At the r²SCAN level, Ti2MoMn3 (space group P4/mmm, tetragonal) shows a cohesive energy (E_coh) of 4.16 eV/atom, a D(EF) of 0.41 per eV per atom, a bare Sommerfeld coefficient of 5.82 mJ/(mol K²) and a calculated density of 7.51 g/cm³.

According to r²SCAN, AuCu3-type NpGa3 has a cohesive energy (E_coh) of 3.65 eV/atom, a D(EF) of 0.49 per eV per atom, a bare Sommerfeld coefficient of 4.64 mJ/(mol K²), a calculated density of 9.57 g/cm³ and an energy of formation including the spin-orbit interaction of -0.415 eV/atom.

According to r²SCAN, PdIn6 (space group P4/mmm, tetragonal) has a cohesive energy (E_coh) of 2.80 eV/atom, a D(EF) of 0.44 per eV per atom, a bare Sommerfeld coefficient of 7.28 mJ/(mol K²) and a calculated density of 7.69 g/cm³.

According to r²SCAN, VWAl (space group Cmcm, orthorhombic) has a cohesive energy (E_coh) of 5.56 eV/atom, a D(EF) of 0.37 per eV per atom, a bare Sommerfeld coefficient of 2.58 mJ/(mol K²), a calculated density of 9.99 g/cm³ and an energy of formation including the spin-orbit interaction of -0.137 eV/atom.

According to r2SCAN+rVV10, K2CrNpTe4 (space group P2/m, monoclinic) has a cohesive energy (E_coh) of 3.62 eV/atom, a D(EF) of 0.20 per eV per atom, a bare Sommerfeld coefficient of 3.84 mJ/(mol K²), a calculated density of 5.49 g/cm³ and an energy of formation including the spin-orbit interaction of -1.028 eV/atom.

At the r²SCAN level, TaVAl2 (space group P4/mmm, tetragonal) shows a cohesive energy (E_coh) of 5.24 eV/atom, a D(EF) of 0.39 per eV per atom, a bare Sommerfeld coefficient of 3.64 mJ/(mol K²), a calculated density of 7.69 g/cm³ and an energy of formation including the spin-orbit interaction of -0.284 eV/atom.

According to r²SCAN, Ti5WMn6 (space group Cmmm, orthorhombic) has a cohesive energy (E_coh) of 4.33 eV/atom, a D(EF) of 0.73 per eV per atom, a bare Sommerfeld coefficient of 20.8 mJ/(mol K²), a calculated density of 7.84 g/cm³ and an energy of formation including the spin-orbit interaction of -0.099 eV/atom.

At the r²SCAN level, TiV8 (space group C2/m, monoclinic) shows a cohesive energy (E_coh) of 4.68 eV/atom, a D(EF) of 1.15 per eV per atom, a bare Sommerfeld coefficient of 24.30 mJ/(mol K²) and a calculated density of 5.95 g/cm³.